First-principles data

Q: What does r2SCAN give for In2SnO5 [Pnnm]?
A: The electron density-of-states effective mass is 0.26 mₑ, the hole density-of-states effective mass is 7.40 mₑ, the closest approach in energy of the next band to the lowest conduction band in the vicinity of the CBM is 2.40 eV, the effective electron mass m$_n$* in the direction of lowest mass is 0.25 mₑ, the heaviest principal electron mass is 0.27 mₑ and the energy separation between the CBM and the opposite-spin conduction band edge is 0.00 eV.

Task: estimate the r2SCAN result for In2S3 [I41/amd].
Answer: electron density-of-states effective mass 0.19 mₑ, hole density-of-states effective mass 4.70 mₑ, closest approach in energy of the next band to the lowest conduction band in the vicinity of the CBM 0.47 eV, effective electron mass m$_n$* in the direction of lowest mass 0.19 mₑ, heaviest principal electron mass 0.22 mₑ and energy separation between the CBM and the opposite-spin conduction band edge 0.00 eV